## BGaP₂ (No. 160), biaxial ε∥ = +3%, (0001) plane
r2SCAN50 results
calculated Eg (direct): 4.034 eV

## AsClSr₂ (No. 166)
HSE12 results
calculated Eg (direct): 2.314 eV
hole conductivity effective mass (directional harmonic mean): 0.681 m_0